Within r2SCAN+rVV10, ScIBr [No. 160] is found to have a unit cell volume (hexagonal axes, 9 atoms) of 264.6 Å³ and a volume per atom of 29.40 Å³. BaAu$_{2}$Ga$_{2}$ [No. 139] was studied in r2SCAN+rVV10, where its unit cell volume (Z = 2) equals 227.2 Å³. La3Sc [Pm-3m] was studied in MACE-MPA-0 (machine-learned potential), where its cell volume (4 atoms) equals 135.4 Å³. HfPdSi [No. 62] was studied in SevenNet-0 (machine-learned potential), where its cell volume equals 195.8 Å³ and its number of formula units Z equals 4.